DFT results

Calculations on BaCaSbH (space group P63mc) with PBEsol yield an elastic constant C13 of 21.91 GPa, an elastic constant C33 of 30.16 GPa, an elastic constant C44 of 19.07 GPa, a Poisson's ratio (Hill average) of 0.291, a longitudinal speed of sound in a polycrystal of 3.402 km/s and a transverse speed of sound in a polycrystal of 1.847 km/s.